Simulation summary

HSE06 run on K2PdP2 (#63) finished: magnetization M = 0.00 μB/atom
r²SCAN+rVV10 run on BaUMoO7 (Cmcm) finished: magnetization M = 0.00 μB/atom
r2SCAN run on LaBiO2Cl2 (#51) finished: magnetization M = 0.00 μB/atom
r2SCAN run on CsZnAlF6 (#74) finished: magnetization M = 0.00 μB/atom
r²SCAN+rVV10 run on WS2 (#166) finished: magnetization M = 0.00 μB/atom
r2SCAN run on YPtZn2 (#51) finished: magnetization M = 0.00 μB/atom
r2SCAN run on LiNi2Zn5 (#123) finished: magnetization M = 0.00 μB/atom
r2SCAN run on UCo3NiB (P6/mmm) finished: magnetization M = 0.05 μB/atom
PBE run on La2Pd9Al8 (#166) finished: magnetization M = 0.00 μB/atom
PBE run on RbRhS2 (R-3m) finished: magnetization M = 0.00 μB/atom
r2SCAN run on Lu2Ru3Cd (P63/mmc) finished: magnetization M = 0.00 μB/atom
r²SCAN+U run on AgVF8 (#2) finished: magnetization M = 0.00 μB/atom
PBE run on CaCo2Si2 (I4/mmm) finished: magnetization M = 0.00 μB/atom
r2SCAN run on Ag2ZnF4 (I4/mmm) finished: magnetization M = 0.00 μB/atom
r²SCAN+U run on ZnFe3O6 (#1) finished: magnetization M = 0.40 μB/atom
PBE run on PdO2 (R-3m) finished: magnetization M = 0.00 μB/atom